First-principles data

Compound & Space group & Theory & Result \\
\hline
MnZr(AsO4)2 & I-4m2 & r2SCAN+U & unit cell volume (Z = 2) 283.4 Å³; volume per atom 11.81 Å³ \\
BaSnZr$_{2}$O$_{6}$ & Pmm2 & MACE-MPA-0 (machine-learned potential) & unit cell volume 153.7 Å³; number of formula units Z 1 \\
LaPd5 & P6/mmm & r2SCAN+rVV10 & unit cell volume 109.0 Å³; number of atoms in the cell 6 \\
TiNiCu & I4mm & r2SCAN & unit cell volume 75.72 Å³; number of atoms in the cell 6 \\
PtAg$_{4}$Sn & C2/m & PET-OMat-S (machine-learned potential) & unit cell volume (12 atoms) 218.4 Å³ \\
Si-III & - & PET-MAD-S 1.6 (machine-learned potential) & unit cell volume (16 atoms) 293.7 Å³ \\
Li$_{4}$GaAl$_{3}$Te$_{4}$Se$_{4}$ & P1 & HSE06+D3 & unit cell volume 397.0 Å³; number of atoms in the cell 16 \\
MnFeB$_{2}$ & Amm2 & LDA & unit cell volume (Z = 2) 61.87 Å³; volume per atom 7.734 Å³ \\
AgAuCuVTe$_{4}$ & P222 & PET-MAD-S 1.6 (machine-learned potential) & unit cell volume 236.5 Å³; number of formula units Z 1 \\
Sc$_{3}$SeP$_{2}$ & Immm & PBEsol & unit cell volume 223.0 Å³; number of formula units Z 2 \\
LiMgVO$_{4}$ & Cmcm & HSEsol & unit cell volume 292.9 Å³; number of formula units Z 4 \\
SnSSe & Pccm & PET-MAD-S 1.6+D3(BJ) (machine-learned potential) & unit cell volume 368.0 Å³; number of atoms in the cell 12 \\
C$_{16}$H$_{13}$BrN$_{2}$O$_{4}$S & P$\bar{1}$ & r2SCAN+rVV10 & unit cell volume (74 atoms) 757.8 Å³ \\
BaH$_{2}$ & Fm$\bar{3}$m & r2SCAN & unit cell volume (12 atoms) 257.2 Å³ \\
NbRuPtCu & Pmmm & PBEsol & unit cell volume 56.61 Å³; number of atoms in the cell 4 \\
Mg$_{6}$InSn & P$\bar{6}$m2 & r2SCAN & unit cell volume (8 atoms) 177.6 Å³; volume per atom 22.20 Å³ \\
TlAlBr$_{4}$ & P$\bar{1}$ & rev-vdW-DF2 & unit cell volume (6 atoms) 178.4 Å³; volume per atom 29.73 Å³ \\
ZrSnO4 & P21/c & PET-OMAD-S (machine-learned potential) & unit cell volume 136.4 Å³; number of atoms in the cell 12 \\
ZrCuAg$_{2}$ & I4/mmm & LDA & unit cell volume (Z = 2) 129.7 Å³ \\
MgAlGeN3 & P21 & HSEsol & unit cell volume 265.2 Å³; number of atoms in the cell 24; volume per atom 11.05 Å³ \\
Ca$_{2}$AuCu & Amm2 & PBEsol & unit cell volume (8 atoms) 189.9 Å³ \\
GaAl2AsS3 & Pmm2 & r2SCAN+rVV10 & unit cell volume 154.6 Å³; number of formula units Z 1; volume per atom 22.09 Å³ \\
In$_{3}$GaAsP$_{3}$ & Pm & PBEsol & unit cell volume 197.0 Å³; number of formula units Z 1 \\
AuCoO2 & R-3m & PET-OMat-S (machine-learned potential) & unit cell volume (hexagonal axes, 12 atoms) 134.4 Å³ \\
LuSc$_{2}$Co$_{3}$C$_{6}$ & C2 & r2SCAN & unit cell volume 257.4 Å³; number of atoms in the cell 24 \\
alpha-quartz GeO$_{2}$ & P3$_{2}$21 & PBE & unit cell volume (9 atoms) 129.6 Å³ \\
Sn$_{2}$NS & P4/mmm & PBE & unit cell volume (Z = 1) 78.70 Å³ \\
Ta$_{2}$Nb$_{2}$C$_{3}$ & C2/m & r2SCAN & unit cell volume (Z = 2) 174.6 Å³; volume per atom 12.47 Å³ \\
LiV$_{2}$Se$_{4}$ & C2/m & r2SCAN & unit cell volume (Z = 2) 283.6 Å³ \\
NbTaV & Imma & PBEsol & unit cell volume (Z = 4) 199.0 Å³; volume per atom 16.58 Å³ \\
CsBe$_{4}$As$_{2}$P & C2/m & r2SCAN & unit cell volume 288.7 Å³; number of formula units Z 2 \\
RhPt$_{3}$ & Pm$\bar{3}$m & r2SCAN & unit cell volume (4 atoms) 59.57 Å³ \\